## Cd3AsBrCl2 (Pm)
r2SCAN+rVV10 results
energy separation between the two highest valence bands: 0.50 eV

## La4As3Se (Pmmm)
r2SCAN+rVV10 results
ρλ product along the least favorable axis: 32.1 ×10⁻¹⁶ Ω m²

## RbCaSb (P4/nmm, no. 129), (100)-oriented surface, 16.0 Å slab
r²SCAN results
surface ionisation energy: 3.50 eV

## a-La18.18Si18.18O63.64, lanthanum-site strontium, averaged over sites
HSE results
remark: this method missed its lab check; a learned potential made the glass; only 1 of 6 sites gave a value
vertical charge transition level above the VBM, charge -1 to 0: -0.20 eV
E_CBM − ε_vert(-1→0): 5.97 eV

## Cs2Cu2ThTe4 (C2/m, no. 12)
r2SCAN+rVV10 results
energy separation between the two highest valence bands: 0.15 eV

## Li2Fe2Cl7 (C2/m, no. 12)
r2SCAN+U+rVV10 results
effective hole mass along a direction tilted 6° from the c axis: 2.1 m_0
hole eff. mass (6° from bc-plane normal): 38 m_0

## Ca2PtAuN (P4/mmm, no. 123)
HSE results
theoretical band gap: 0.00 eV

## Cu5PdS4 (Pmmn, no. 59)
r²SCAN results
Cu 3d contribution to N(E_F) in states per eV per Cu atom: 0.28
Pd 4d contribution to N(E_F) in states per eV per Pd atom: 0.88
S 3p contribution to N(E_F) in states per eV per S atom: 0.54

## YAu2Al2 (P4/nmm, no. 129)
r²SCAN results
wavelength of the dip in R(λ): 410 nm
reflectivity at the dip wavelength: 39 %

## CaAgZnSn2 (I-4m2, no. 119)
r²SCAN results
interband ε_2 averaged over 800–2500 nm: 17

## Cmcm SnSe(010) on P63mc BeO(10-10)
r2SCAN+rVV10 results
interfacial work of separation: 0.48 J/m^2
shortest film–substrate distance: 2.78 Å
interfacial dipole energy: 0.24 eV

## Hf4Zn (I4/mmm, no. 139)
r²SCAN results
atomic volume: 20.8 Å3/atom

## Eu2Si (Pnma, no. 62)
r²SCAN results
elastic stiffness C44: 20.7 GPa
elastic stiffness C55: 21.3 GPa
elastic stiffness C66: 29.4 GPa

## Cu3GeO4 (Pmn21, no. 31)
r2SCAN+U results
ΔE_f: -1.05 eV per atom

## Sn3SeS2 (P-3m1), electrons
HSE06 + SOC results
maximum S²σ/τ at 300 K: 22 ×10¹⁰ W/(m K² s)
maximum S²σ/τ at 600 K: 41 ×10¹⁰ W/(m K² s)

## Ba2BiGa11O20 (Cm, no. 8)
r²SCAN results
bulk elastic modulus: 99 GPa

## Ca2Bi2Se5 (P-3m1, no. 164), bismuth-site tin
r2SCAN+rVV10 with HSE06 band edges results
transition level ε(+/0) measured from the VBM: 0.49 eV
transition level ε(+/0) measured down from the CBM: 0.95 eV
transition level ε(0/-) measured from the VBM: 0.64 eV
transition level ε(0/-) measured down from the CBM: 0.80 eV

## Nd3TiSb5 (P63/mcm, no. 193)
r2SCAN+rVV10 results
ΔE_f: -1.08 eV per atom

## C7H5CdN3S2 (P21/c, no. 14)
r2SCAN+rVV10 results
atomic volume: 13.0 Å3/atom

## In2Te3 (I41md, no. 109), indium-site tin, at the allowed chemical potentials that minimize its formation energy
r2SCAN+rVV10 with HSE06 band edges results
energy of defect formation with the Fermi level at the gap centre: 0.76 eV

## BiZnCl5 (C2/c, no. 15)
r2SCAN+rVV10 results
theoretical band gap: 2.93 eV

## TiRhAu (Cmcm)
r²SCAN results
mean Ti Bader volume: 9.8 Å^3
mean Rh Bader volume: 16.4 Å^3
mean Au Bader volume: 20.9 Å^3

## MgZnTi2O6 (R3, no. 146)
r²SCAN results
electron effective mass m*: 3.90 m_0

## RhPdAl2 (P4/mmm, no. 123)
r²SCAN results
ρλ product along the least favorable axis: 17.5 ×10⁻¹⁶ Ω m²

## VBiO5 (C2/c)
HSE results
ΔE_f: -1.48 eV per atom

## Ba6Ge25 (P4132, no. 213)
AM05 results
lattice parameter a: 14.531 Å
experiment: a = 14.563 Å (298 K, XRD)

## KPF6 (R-3)
r2SCAN shifted to the HSE06 gap results
n(E ⊥ c) at 589 nm: 1.38
refractive index at 589 nm for light polarized along c: 1.39

## AcAs (Fm-3m, no. 225), temperature: 300
Boltzmann equation in PET-MAD, on a structure that the potential relaxed and DFT didn't results
average lattice thermal conductivity at 300 K from the Boltzmann transport equation with a machine-learned potential: 15.37 W m-1 K-1
lattice thermal conductivity along the most conductive direction at 300 K from the Boltzmann transport equation with a machine-learned potential: 15.37 W m-1 K-1
lattice contribution to the thermal conductivity at 300 K, minimized over direction (Boltzmann equation, ML interatomic potential): 15.37 W m-1 K-1
max-to-min anisotropy ratio of the phonon thermal conductivity at 300 K from BTE calculations with a machine-learned force field: 1.00
direction-averaged LTC in the isotopically pure limit at 300 K (MLP-based phonon BTE): 15.37 W m-1 K-1
MLIP-BTE average phonon linewidth normalized by frequency at 300 K: 0.50 %

## AsTeSe3 (P21/m, no. 11)
r2SCAN + SOC results
remark: The undoped crystal's own electrons and holes change the coefficient by 10 μV/K or more up to 10²¹ per cm³ at 300 K, up to 10²¹ at 600 K and up to 10²¹ at 900 K, and the second set's often at heavier doping and lower temperature too. Those values, of which some even have their sign reversed, hang on the overlap, and on giving electrons and holes the same relaxation time. r2SCAN can close a real gap. HSE06 gives these bands no gap
intrinsic S at T = 300 K along the principal axis with the smallest σ: 0 μV K⁻¹
intrinsic S at T = 600 K along the principal axis with the smallest σ: -3 μV K⁻¹
intrinsic S at T = 900 K along the principal axis with the smallest σ: 3 μV K⁻¹

## RbDyO2 (R-3m, no. 166), rubidium-site barium, at the allowed chemical potentials that minimize its formation energy
r2SCAN with HSE06 band edges results
remark: further charges may be stable
energy of defect formation with the Fermi level at the gap centre: -0.16 eV

## Ag12In3Sn (P4/mmm, no. 123)
r²SCAN results
5s-projected electron count per Sn site in the occupied bands: 1.7
barycentre of the filled part of the Sn 5s band referenced to the Fermi energy: -7.37 eV
5p-projected electron count per Sn site in the occupied bands: 3.1
barycentre of the filled part of the Sn 5p band referenced to the Fermi energy: -3.29 eV

## CaLaTe2 (P63/mmc, no. 194)
r2SCAN+rVV10 results
mean net atomic charge of Ca from Bader analysis: 1.45 e
mean net atomic charge of La from Bader analysis: 1.38 e
mean net atomic charge of Te from Bader analysis: -1.42 e